Simulation summary

[r2SCAN+rVV10] Te₂Se (112̄0) (R3m, rhombohedral), Te₂Se-terminated, with Te₂Se beneath: specific surface energy = 0.42 J/m^2
[DFT (r2SCAN)] CuYSi (112̄4) (P6₃/mmc, hexagonal): specific surface energy = 1.48 J/m^2
[DFT (r2SCAN)] iron indium sulfide (101) (I4̄2m, tetragonal), 14.8 Å thick film (remark: doubtful: it includes the strain energy of another functional's geometry): specific surface energy = 0.59 J/m^2
[r2SCAN+U+rVV10] MnCs₄Cl₆ (221) (P4/mnc, tetragonal) (remark: perhaps lowered by a distortion): specific surface energy = 0.24 J/m^2
[r2SCAN+rVV10] RbBC8 (P-62m), (10-10) surface: specific surface energy = 2.71 J/m^2
[DFT (r2SCAN)] Zn₃BeCa₂P₄ (0001) (P3̄m1, trigonal): specific surface energy = 0.57 J/m^2
[DFT (r2SCAN)] D019 GaMn₃ (0001), GaMn3-terminated, with GaMn3 beneath: specific surface energy = 1.39 J/m^2
[DFT (r2SCAN)] Ti₆O₁₁ (001) (C2/m, monoclinic): specific surface energy = 0.74 J/m^2